crystal, symmetry, case, theory, remark, (PF/τ)_max (300 K) [×10¹⁰ W/(m K² s)], (PF/τ)_max (600 K) [×10¹⁰ W/(m K² s)], (PF/τ)_max (900 K) [×10¹⁰ W/(m K² s)]
Tl3BSe3, P21/m, electrons, r2SCAN + spin-orbit coupling, "The undoped crystal's own electrons and holes change the coefficient by 10 μV/K or more up to 10¹⁸ per cm³ at 900 K, and the second set's often at heavier doping and lower temperature too. Those values hang on the gap, and on giving electrons and holes the same relaxation time. r2SCAN usually makes a gap too narrow. HSE06 gives these bands a gap of 1.10 eV", 10, 24, 38